DFT results

When N vacancy in orthorhombic ZnSiN2 (Pna21) (site 4a at 0.11 0.15 0.41) is calculated with r²SCAN with HSE06 band edges (remark: further charges may be stable), the ZPL position for hole capture by a center of charge 0 is 3.62 eV, the average phonon energy for hole capture in charge state 0 is 58 meV and the peak emission energy Eem for hole capture at charge 0 (if radiative) is 2.69 eV.
When NiP (Cmc21) is calculated with r2SCAN meta-GGA, the density is 6.08 g cm⁻³, the energy above the convex hull of competing phases is 45 meV atom⁻¹, the E_coh per atom is 4.46 eV/atom and the total density of states (TDOS) at EF is 0.37 per eV per atom.
When B2 MgAu (Pm-3m) is calculated with r2SCAN meta-GGA, the real part of the relative permittivity at 633 nm is -32 and the imaginary part of the dielectric function at 633 nm is 14.
We ran r2SCAN meta-GGA on Tl2ReCl2Br4 (C2/m) (remark: not the ground state; doubtful) and found that its hole effective mass mh* harmonically averaged over directions is 1.988 m0.
When Pb2SeSn2Te3 (R3m) is calculated with HSE06 hybrid DFT, the computed lowest direct band-gap energy E_dir is 0.468 eV.
When PtRh2 (Cmcm) is calculated with DFT-LDA (remark: doubtful: it includes the strain energy of another functional's geometry), the E_form is 0.07 eV/atom.
We ran r2SCAN meta-GGA on B3Ni7 (P63mc) and found that its worst-axis ρ0λ is 21.9 ×10⁻¹⁶ Ω m².
We ran HSE06 hybrid DFT on Ba2MnO6Zr (Fm-3m) (remark: not the ground state) and found that its density is 6.591 g cm⁻³, its nearest-neighbor distance averaged over all atoms is 2.127 Å, its a-axis lattice constant is 8.046 Å and its average nearest-neighbor distance at the 12-coordinate Ba site is 2.846 Å.
When CaH6Pt (R-3m) is calculated with r2SCAN meta-GGA, the absolute value of eQV_zz/h at the hydrogen nucleus is 0.090 MHz and the highest nuclear quadrupole resonance frequency of hydrogen is 0.072 MHz.
When AuC2CuV4(11-20) (P-6m2) (4.3 Å film) is calculated with r2SCAN meta-GGA, the work function is 4.27 eV.
When Cd5PbSe6 (C2/m) is calculated with HSE06 hybrid DFT, the computed lowest direct band-gap energy E_dir is 1.445 eV.
When Sr2IrNbO6 (Fm-3m) is calculated with r²SCAN shifted to the HSE06 gap, the direct-transition absorption onset at α = 10 × 10⁴ cm⁻¹ is 3.88 eV, the direct-transition absorption coefficient α(589 nm) is 0.00 per μm and the η_max of an ideal 0.5 μm thick solar cell (direct transitions only) is 0.7 %.
We ran r2SCAN meta-GGA on AlB2Ti2 (Cmmm) and found that its DOS at the Fermi level is 0.33 per eV per atom.
We ran GGA-PBEsol on S8SnSr6 (Fm-3m) (remark: doubtful) and found that its static k value is 10.9.
We ran r²SCAN+U on Ba4Y2Cu5PdO14 (Pmmm) and found that its Ba 5p electron count per atom (filled states) is 5.9, its barium 5p band centre (filled states only, Fermi level at zero) is -10.92 eV, its Y 4d electron count per atom (filled states) is 1.2, its yttrium 4d band centre (filled states only, Fermi level at zero) is -3.21 eV, its Cu 3d electron count per atom (filled states) is 9.2 and its copper 3d band centre (filled states only, Fermi level at zero) is -3.78 eV.
We ran r2SCAN meta-GGA on the (11-21) surface of Zr3CoNiIrAl3 (P-6) (ending in NiAl over Zr and, on the other side, ending in CoIr over 2 Zr) and found that its mean E_surf is 1.97 J m⁻² and its mean direction-averaged surface stress (tensile positive) is 1.8 N/m.